At the hybrid DFT (HSE06) level, a-Ge–Sb–Se (40 at.% Ge, 17 at.% Sb and 43 at.% Se) (remark: a learned potential made the glass) shows a calculated gap without tail states of 1.51 eV.